{"compound": "CaMnCoGe2", "space_group": "I-4m2", "method": "r²SCAN", "field gradient Vzz (Ge) [×10²¹ V/m²]": 9.24, "field gradient's asymmetry (Ge)": 0.76, "quadrupole coupling size (Ge) [MHz]": 43.8, "highest NQR line (Ge) [MHz]": 6.95}
{"compound": "orthorhombic CaGe2O5", "system": "conduction electrons", "method": "r2SCAN + SOC", "Seebeck coefficient at 600 K (doping 1e+18 per cm³) [μV/K]": -441, "Seebeck coefficient at 600 K (doping 1e+19 per cm³) [μV/K]": -248, "Seebeck coefficient at 600 K (doping 1e+20 per cm³) [μV/K]": -90}
{"compound": "Ge2MnTe4", "space_group": "R-3m", "system": "Bi substituting for Mn, 1 in 4", "method": "PBEsol+DMFT", "largest lasting moment of a d shell in the paramagnet [μB]": 3.737, "largest instantaneous moment of a d shell [μB]": 3.869}
{"compound": "monoclinic OS2Tb2", "space_group": "P21/c, #14", "method": "r²SCAN", "highest phonon frequency [cm-1]": 523, "mean phonon frequency [cm-1]": 226, "Debye temperature of the mean phonon frequency [K]": 433, "widest phonon gap [cm-1]": 68, "zero point energy [meV/atom]": 42.0, "isochoric specific heat at 298 K [J/(g K)]": 0.278}
{"compound": "HfGeO4", "space_group": "P-421m", "method": "GGA-PBEsol", "remark": "without LO-TO splitting", "top optical phonon [cm⁻¹]": 803}
{"compound": "Fm-3m Li2O(111) on Pnma LaInO3(110)", "method": "r2SCAN+rVV10 with HSE06 band edges", "valence offset (film less substrate) [eV]": 0.06, "conduction offset (film less substrate) [eV]": 2.38}
{"compound": "cubic Al3Fe5", "space_group": "Im-3m, #229", "system": "under biaxial strain of +2% in the (001) plane, other dimensions fixed", "method": "PBEsol+SOC", "net moment [μB per atom]": 0.6}
{"compound": "Y3Ga7Al2", "space_group": "Cmmm", "method": "r²SCAN", "absorption of a small sphere in water (400 to 700 nm) [μm²/μm³]": 11, "absorption of a small sphere in water (700 to 1350 nm) [μm²/μm³]": 4.1}
{"compound": "orthorhombic YF3 (101) on top of α-CaF2 (111)", "method": "r2SCAN+rVV10 with HSE06 band edges", "valence offset (film less substrate) [eV]": -0.726, "conduction offset (film less substrate) [eV]": 0.0950}
{"compound": "tetragonal BLaPt3", "space_group": "P4mm, #99", "method": "PET-OMat-S (machine-learned potential)", "shear modulus (Hill average) [GPa]": 53.74, "Young's modulus (Hill average) [GPa]": 145.1, "elastic constant C11 [GPa]": 218.7, "elastic constant C12 [GPa]": 131.6, "elastic constant C13 [GPa]": 130.4, "elastic constant C33 [GPa]": 223.8}
{"compound": "HfS1.481Se0.519", "space_group": "P-3m1", "system": "random alloy", "method": "r2SCAN+rVV10", "mixing energy [meV/atom]": 2.2, "interaction parameter [eV per shared site]": 0.017, "density [g/cm³]": 6.37, "volume above Vegard's law [%]": 0.5}
{"compound": "tetragonal O6ScSnTa", "space_group": "P42nm, #102", "method": "r²SCAN", "remark": "signs depend on the cell's orientation", "piezoelectric strain coefficient (d15) [pC/N]": 2.3, "piezoelectric strain coefficient (d31) [pC/N]": 1.1, "piezoelectric strain coefficient (d33) [pC/N]": -0.5}